First-principles data

HSE06 hybrid DFT run on ordered W₀.₅Mo₀.₅Te₂ [Cm, #8] finished: theoretical energy band gap = 1.20 eV
r2SCAN+rVV10 run on NpPb₂RbCl₈ [Pmmm, #47] finished: volume magnetization μ0M = 0.14 T